Calculated properties

Formula & Space group & Theory & Result \\
\hline
tetragonal Zn$_4$Co$_2$Y & I4/mmm, tetragonal & DFT-r2SCAN & Y 4d partial density of states at the Fermi level per eV per Y atom 0.49; Co 3d partial density of states at the Fermi level per eV per Co atom 0.67; Zn 3d partial density of states at the Fermi level per eV per Zn atom 0.011 \\
orthorhombic Ru$_4$Ti$_3$Ge & Pmmm, orthorhombic & DFT-r2SCAN & Ti 3d partial density of states at the Fermi level per eV per Ti atom 0.20; Ru 4d partial density of states at the Fermi level per eV per Ru atom 0.068; Ge 4s partial density of states at the Fermi level per eV per Ge atom 0.009; Ge 4p partial density of states at the Fermi level per eV per Ge atom 0.045 \\
W5P4 & I4/m & DFT-r2SCAN & W 5d partial density of states at the Fermi level per eV per W atom 0.45; P 3p partial density of states at the Fermi level per eV per P atom 0.085 \\